At the PET-MAD-S 1.6 (machine-learned potential) level, C4 Hf4 Zr1 (space group I4/m) shows a unit-cell volume of 251.1 Å³ and a number of formula units Z of 2.

At the MS0 level, Ag2 Al2 S1 Se2 Te1 (space group C2) shows a unit-cell volume of 400.4 Å³ and a number of atoms in the cell of 16.

At the r²SCAN level, Li1 O2 Sb1 (space group P4/nmm) shows a unit-cell volume (Z = 2) of 105.3 Å³.

According to r²SCAN, Mg13 Nd3 Tm4 (space group P4mm) has a unit-cell volume of 519.0 Å³ and a number of atoms in the cell of 20.

According to PBEsol, Au8Ag (space group I4/mmm) has a unit-cell volume of 307.8 Å³ and a number of formula units Z of 2.

At the SevenNet-l3i5 (machine-learned potential) level, Ge1 Mg1 S4 Zn1 (space group I-4) shows a unit-cell volume of 313.2 Å³ and a number of formula units Z of 2.

According to r²SCAN+rVV10, Cd2 Sb2 Sr1 (space group P-3m1) has a unit-cell volume (Z = 1) of 151.1 Å³ and a volume per atom of 30.21 Å³.

At the PBEsol level, Ba2 O6 Sc1 Ti1 (space group Fm-3m) shows a unit-cell volume of 534.2 Å³ and a number of formula units Z of 4.